Simulation summary

Q: What does r²SCAN with HSE06 band edges give for Ba vacancy in BaCO3 (Pmmn)?
A: The (1-/2-) thermodynamic transition level above the valence band edge is 1.70 eV and the (1-/2-) thermodynamic transition level below the conduction band edge is 4.77 eV.